Calculated properties

Q: What does r²SCAN give for tetragonal ordered SrGe0.125Si0.875P2 (I-4, No. 82)?
A: The density is 3.29 g/cm³, the energy above competing phases is 21 meV/atom and the cohesive energy is 4.09 eV/atom.

Task: estimate the r²SCAN result for orthorhombic Ag2PdO2 (Immm, No. 71).
Answer: density 8.63 g/cm³, energy above competing phases 33 meV/atom and cohesive energy 3.42 eV/atom

Q: What does r²SCAN give for Zr2AlN MAX phase?
A: The density is 5.66 g/cm³, the energy above competing phases is 58 meV/atom, the cohesive energy is 6.14 eV/atom and the states at Fermi level is 0.37 per eV per atom.

Task: estimate the r²SCAN result for hexagonal VSn2 (P6_222, No. 180).
Answer: density 8.093 g/cm³, mean distance to the nearest neighbour 2.891 Å, lattice constant a 5.261 Å, lattice constant c 7.404 Å and shortest distance from Sn to another atom 2.891 Å

Task: estimate the r²SCAN result for tetragonal Cd2Be3Te5 (I-4m2, No. 119).
Answer: density 5.412 g/cm³, mean distance to the nearest neighbour 2.552 Å, lattice constant a 4.202 Å, lattice constant c 30.93 Å and mean distance from the Be site to its 4 nearest neighbours 2.494 Å

Q: What does r²SCAN give for amorphous W–Ta–Si–P (52 at.% W, 26 at.% Ta, 15 at.% Si and 7 at.% P) (remark: a learned potential made the glass)?
A: The density is 15.424 g/cm³, the mean coordination is 12.3, the mean bond length is 2.849 Å and the formation energy is 0.022 eV/atom.

Q: What does r2SCAN+rVV10 give for amorphous Ge–Sb–Te–Se (29 at.% Ge, 19 at.% Sb, 23 at.% Te and 29 at.% Se) (remark: a learned potential made the glass)?
A: The density is 5.277 g/cm³, the Young's modulus is 24.756 GPa, the mean coordination is 2.830, the mean bond length is 2.640 Å and the formation energy is -0.054 eV/atom.

Q: What does r²SCAN give for TiTa4W3 (Pmmm)?
A: The density is 16.23 g/cm³, the energy above competing phases is 22 meV/atom, the cohesive energy is 7.59 eV/atom and the states at Fermi level is 0.84 per eV per atom.

Task: estimate the r²SCAN result for monoclinic MgGa2GeP4 (Pc, No. 7).
Answer: density 3.53 g/cm³, energy above competing phases 29 meV/atom and cohesive energy 3.54 eV/atom

Task: estimate the r2SCAN+U result for monoclinic ordered Hf0.5Ti0.5O2 (P2/c, No. 13).
Answer: density 7.23 g/cm³
As measured, Hf0.5Ti0.5O2 (Pbcn) has a density of 7.21 g/cm³.

Q: What does PBEsol give for cubic AlLaAgIn (F-43m, No. 216)?
A: The density is 7.072 g/cm³, the mean distance to the nearest neighbour is 3.094 Å, the lattice constant a is 7.146 Å and the mean distance from the Al site to its 8 nearest neighbours is 3.094 Å.

Q: What does r²SCAN give for Cu2InAlSe3S (P1)?
A: The density is 5.04 g/cm³, the energy above competing phases is 25 meV/atom and the cohesive energy is 3.73 eV/atom.